{"compound": "Cu2GeTe2S", "space_group": "Imm2, No. 44", "method": "r2SCAN", "modulus of rigidity [GPa]": 26, "Young modulus [GPa]": 69}
{"compound": "CaGeF", "space_group": "R-3m, No. 166", "method": "r2SCAN", "modulus of rigidity [GPa]": 43.9, "Young modulus [GPa]": 108, "Poisson's ratio ν": 0.23, "density ρ [g cm⁻³]": 3.98, "modulus of hydrostatic compression [GPa]": 66.7, "elastic anisotropy index Aᵁ": 0.10}